According to r²SCAN, Sc$_2$Pd$_4$In$_3$ [P$\bar{3}$m1] has a modulus of rigidity (G) of 27.7 GPa, a modulus of elasticity of 77.0 GPa, a Poisson's ratio of 0.39, a theoretical density of 8.77 g/cm³, a modulus of hydrostatic compression of 116 GPa and a universal anisotropy of 7.0.
According to r2SCAN+rVV10, LaAu$_3$Ga$_4$ [P4/mmm] has a modulus of rigidity (G) of 24 GPa and a modulus of elasticity of 67 GPa.